Computed values

La4AgAu3 (Pm) | DFT (r2SCAN) | ħω_p (intraband, unscreened) 2.57 eV | unscreened plasma energy (minimum over polarisation directions) 2.31 eV | lowest plasmon excitation energy 11.16 eV | localized surface plasmon resonance quality factor −ε1/ε2 at 633 nm 0.57 | solar absorptivity of the opaque material 39 % | fraction of daylight transmitted by a 10-nm-thick film 37 %
TiMoRe (Cmcm) | DFT (r2SCAN) | ħω_p (intraband, unscreened) 5.81 eV | unscreened plasma energy (minimum over polarisation directions) 4.46 eV | lowest plasmon excitation energy 12.83 eV | solar absorptivity of the opaque material 40 % | fraction of daylight transmitted by a 10-nm-thick film 15 % | hyperbolic window width 0.00 eV
CaZn4Ga3 (P4/mmm) | DFT (r2SCAN) | ħω_p (intraband, unscreened) 6.10 eV | unscreened plasma energy (minimum over polarisation directions) 5.29 eV | lowest plasmon excitation energy 12.90 eV | localized surface plasmon resonance quality factor −ε1/ε2 at 633 nm 0.04 | solar absorptivity of the opaque material 34 % | fraction of daylight transmitted by a 10-nm-thick film 26 %
Mg2Pd2Sn (P4/mbm) | DFT (r2SCAN) | ħω_p (intraband, unscreened) 5.66 eV | unscreened plasma energy (minimum over polarisation directions) 5.46 eV | lowest plasmon excitation energy 11.67 eV | localized surface plasmon resonance quality factor −ε1/ε2 at 633 nm 1.2 | solar absorptivity of the opaque material 25 % | fraction of daylight transmitted by a 10-nm-thick film 28 %
Y5Rh2Sb (I4/mcm) | DFT (r2SCAN) | ħω_p (intraband, unscreened) 2.28 eV | lowest plasmon excitation energy 13.08 eV | solar absorptivity of the opaque material 47 % | fraction of daylight transmitted by a 10-nm-thick film 31 % | hyperbolic window width 0.00 eV | avg. Im ε_inter for λ from 800 to 2500 nm 34
Cu3Ag4 (I4mm) | DFT (r2SCAN) | ħω_p (intraband, unscreened) 8.52 eV | unscreened plasma energy (minimum over polarisation directions) 8.08 eV | localized surface plasmon resonance quality factor −ε1/ε2 at 633 nm 4.1 | solar absorptivity of the opaque material 15 % | fraction of daylight transmitted by a 10-nm-thick film 51 % | hyperbolic window width 0.00 eV
SrPd6In6 (Immm) | DFT (r2SCAN) | ħω_p (intraband, unscreened) 4.25 eV | unscreened plasma energy (minimum over polarisation directions) 3.24 eV | lowest plasmon excitation energy 11.87 eV | localized surface plasmon resonance quality factor −ε1/ε2 at 633 nm 0.40 | solar absorptivity of the opaque material 34 % | fraction of daylight transmitted by a 10-nm-thick film 28 %
La3Ni3Zn (Cmcm) | DFT (r2SCAN) | ħω_p (intraband, unscreened) 2.75 eV | unscreened plasma energy (minimum over polarisation directions) 2.32 eV | lowest plasmon excitation energy 12.17 eV | localized surface plasmon resonance quality factor −ε1/ε2 at 633 nm 0.06 | solar absorptivity of the opaque material 38 % | fraction of daylight transmitted by a 10-nm-thick film 20 %
YScCu2Sn2 (P3m1) | DFT (r2SCAN) | ħω_p (intraband, unscreened) 1.99 eV | unscreened plasma energy (minimum over polarisation directions) 1.33 eV | lowest plasmon excitation energy 13.73 eV | solar absorptivity of the opaque material 49 % | fraction of daylight transmitted by a 10-nm-thick film 21 % | hyperbolic window width 0.04 eV
CaPdAs2 (Cmcm) | DFT (r2SCAN) | ħω_p (intraband, unscreened) 2.81 eV | unscreened plasma energy (minimum over polarisation directions) 2.55 eV | lowest plasmon excitation energy 16.78 eV | solar absorptivity of the opaque material 57 % | fraction of daylight transmitted by a 10-nm-thick film 30 % | hyperbolic window width 0.00 eV
La3Zn4Ge4 (C2/m) | DFT (r2SCAN) | ħω_p (intraband, unscreened) 2.87 eV | unscreened plasma energy (minimum over polarisation directions) 2.24 eV | lowest plasmon excitation energy 13.67 eV | solar absorptivity of the opaque material 48 % | fraction of daylight transmitted by a 10-nm-thick film 22 % | hyperbolic window width 0.00 eV
TaMo4Si3 (I4/mcm) | DFT (r2SCAN) | ħω_p (intraband, unscreened) 3.37 eV | unscreened plasma energy (minimum over polarisation directions) 2.99 eV | lowest plasmon excitation energy 21.91 eV | solar absorptivity of the opaque material 39 % | fraction of daylight transmitted by a 10-nm-thick film 20 % | hyperbolic window width 0.00 eV
Hf4Zn3Ga (Pmm2) | DFT (r2SCAN) | ħω_p (intraband, unscreened) 4.44 eV | unscreened plasma energy (minimum over polarisation directions) 2.88 eV | lowest plasmon excitation energy 16.60 eV | localized surface plasmon resonance quality factor −ε1/ε2 at 633 nm 0.06 | solar absorptivity of the opaque material 46 % | fraction of daylight transmitted by a 10-nm-thick film 39 %
La2NiPt3P4 (P-4m2) | DFT (r2SCAN) | ħω_p (intraband, unscreened) 3.75 eV | unscreened plasma energy (minimum over polarisation directions) 2.66 eV | lowest plasmon excitation energy 16.74 eV | solar absorptivity of the opaque material 49 % | fraction of daylight transmitted by a 10-nm-thick film 30 % | hyperbolic window width 0.00 eV
W2NiIr (Pmm2) | DFT (r2SCAN) | ħω_p (intraband, unscreened) 5.32 eV | unscreened plasma energy (minimum over polarisation directions) 4.11 eV | lowest plasmon excitation energy 15.17 eV | solar absorptivity of the opaque material 40 % | fraction of daylight transmitted by a 10-nm-thick film 18 % | hyperbolic window width 0.00 eV
FeIrZn (Imm2) | DFT (r2SCAN) | ħω_p (intraband, unscreened) 5.28 eV | unscreened plasma energy (minimum over polarisation directions) 5.06 eV | lowest plasmon excitation energy 15.53 eV | solar absorptivity of the opaque material 41 % | fraction of daylight transmitted by a 10-nm-thick film 21 % | hyperbolic window width 0.00 eV
SrMgGa2Al (I-4m2) | DFT (r2SCAN) | ħω_p (intraband, unscreened) 4.36 eV | unscreened plasma energy (minimum over polarisation directions) 3.22 eV | lowest plasmon excitation energy 12.57 eV | solar absorptivity of the opaque material 44 % | fraction of daylight transmitted by a 10-nm-thick film 18 % | hyperbolic window width 0.10 eV
LiMgPdSn (F-43m) | DFT (r2SCAN) | ħω_p (intraband, unscreened) 6.55 eV | lowest plasmon excitation energy 1.96 eV | above-plasmon transparency window width 0.23 eV | solar absorptivity of the opaque material 35 % | fraction of daylight transmitted by a 10-nm-thick film 75 % | avg. Im ε_inter for λ from 800 to 2500 nm 6.2
SrPd2Bi2 (P4/nmm) | r2SCAN+rVV10 | ħω_p (intraband, unscreened) 3.98 eV | unscreened plasma energy (minimum over polarisation directions) 2.31 eV | lowest plasmon excitation energy 10.89 eV | localized surface plasmon resonance quality factor −ε1/ε2 at 633 nm 0.92 | solar absorptivity of the opaque material 40 % | fraction of daylight transmitted by a 10-nm-thick film 56 %
Ba3Mg2In4 (C2/m) | DFT (r2SCAN) | ħω_p (intraband, unscreened) 2.34 eV | unscreened plasma energy (minimum over polarisation directions) 1.78 eV | lowest plasmon excitation energy 10.05 eV | localized surface plasmon resonance quality factor −ε1/ε2 at 633 nm 0.15 | solar absorptivity of the opaque material 47 % | fraction of daylight transmitted by a 10-nm-thick film 31 %
PdAs (P63/mmc) | DFT (r2SCAN) | ħω_p (intraband, unscreened) 6.71 eV | unscreened plasma energy (minimum over polarisation directions) 6.42 eV | lowest plasmon excitation energy 8.07 eV | localized surface plasmon resonance quality factor −ε1/ε2 at 633 nm 1.1 | solar absorptivity of the opaque material 28 % | fraction of daylight transmitted by a 10-nm-thick film 29 %
ErPd2Sn (Fm-3m) | DFT (r2SCAN) | ħω_p (intraband, unscreened) 4.67 eV | lowest plasmon excitation energy 13.07 eV | localized surface plasmon resonance quality factor −ε1/ε2 at 633 nm 0.47 | solar absorptivity of the opaque material 43 % | fraction of daylight transmitted by a 10-nm-thick film 38 % | avg. Im ε_inter for λ from 800 to 2500 nm 28
Mo3Zn3N (Fd-3m) | DFT (r2SCAN) | ħω_p (intraband, unscreened) 2.42 eV | lowest plasmon excitation energy 17.28 eV | solar absorptivity of the opaque material 44 % | fraction of daylight transmitted by a 10-nm-thick film 14 % | avg. Im ε_inter for λ from 800 to 2500 nm 27
Mg3PdCu2 (P-3m1) | DFT (r2SCAN) | ħω_p (intraband, unscreened) 7.92 eV | unscreened plasma energy (minimum over polarisation directions) 7.71 eV | lowest plasmon excitation energy 8.87 eV | localized surface plasmon resonance quality factor −ε1/ε2 at 633 nm 1.1 | solar absorptivity of the opaque material 19 % | fraction of daylight transmitted by a 10-nm-thick film 31 %
ScHf3Pt4 (Pm) | DFT (r2SCAN) | ħω_p (intraband, unscreened) 3.30 eV | unscreened plasma energy (minimum over polarisation directions) 3.15 eV | lowest plasmon excitation energy 13.51 eV | solar absorptivity of the opaque material 47 % | fraction of daylight transmitted by a 10-nm-thick film 26 % | hyperbolic window width 0.00 eV
NbPd4Au3 (I4/mmm) | DFT (r2SCAN) | ħω_p (intraband, unscreened) 3.55 eV | unscreened plasma energy (minimum over polarisation directions) 2.44 eV | lowest plasmon excitation energy 23.71 eV | localized surface plasmon resonance quality factor −ε1/ε2 at 633 nm 0.06 | solar absorptivity of the opaque material 37 % | fraction of daylight transmitted by a 10-nm-thick film 12 %
Sc2MgCBi (P4/mmm) | DFT (r2SCAN) | ħω_p (intraband, unscreened) 3.27 eV | unscreened plasma energy (minimum over polarisation directions) 3.08 eV | lowest plasmon excitation energy 12.23 eV | solar absorptivity of the opaque material 56 % | fraction of daylight transmitted by a 10-nm-thick film 30 % | hyperbolic window width 0.00 eV
Hf2Cr3Ir (P6_3/mmc) | DFT (r2SCAN) | ħω_p (intraband, unscreened) 2.35 eV | lowest plasmon excitation energy 19.34 eV | solar absorptivity of the opaque material 41 % | fraction of daylight transmitted by a 10-nm-thick film 17 % | avg. Im ε_inter for λ from 800 to 2500 nm 45
ZnIn2Ga6 (P2/m) | DFT (r2SCAN) | ħω_p (intraband, unscreened) 8.21 eV | unscreened plasma energy (minimum over polarisation directions) 7.79 eV | lowest plasmon excitation energy 12.93 eV | localized surface plasmon resonance quality factor −ε1/ε2 at 633 nm 1.5 | solar absorptivity of the opaque material 13 % | fraction of daylight transmitted by a 10-nm-thick film 10 %
NdPdP (P6_3/mmc) | DFT (r2SCAN) | ħω_p (intraband, unscreened) 2.76 eV | unscreened plasma energy (minimum over polarisation directions) 1.64 eV | lowest plasmon excitation energy 15.18 eV | solar absorptivity of the opaque material 55 % | fraction of daylight transmitted by a 10-nm-thick film 31 % | hyperbolic window width 0.23 eV
Ni5PtZn6 (Cmmm) | DFT (r2SCAN) | ħω_p (intraband, unscreened) 6.24 eV | unscreened plasma energy (minimum over polarisation directions) 5.31 eV | lowest plasmon excitation energy 12.94 eV | localized surface plasmon resonance quality factor −ε1/ε2 at 633 nm 0.45 | solar absorptivity of the opaque material 37 % | fraction of daylight transmitted by a 10-nm-thick film 32 %
Sr2Pt3InSi4 (P-4m2) | DFT (r2SCAN) | ħω_p (intraband, unscreened) 4.95 eV | unscreened plasma energy (minimum over polarisation directions) 3.72 eV | lowest plasmon excitation energy 15.31 eV | localized surface plasmon resonance quality factor −ε1/ε2 at 633 nm 0.44 | solar absorptivity of the opaque material 42 % | fraction of daylight transmitted by a 10-nm-thick film 40 %